Calculated properties

TaNb2Se6H3 (Cm), Cm order with 33% unlike pairs by DFT (LDA) (remark: doubtful: it includes the strain energy of another functional's geometry) => energy difference ΔE with respect to the Cm arrangement having 67% dissimilar-atom pairs 0.525 meV atom⁻¹
Ag2CdSnSTe3 (P1) by DFT (r2SCAN) => energy difference ΔE with respect to the Cm arrangement having 67% dissimilar-atom pairs -5.411 meV atom⁻¹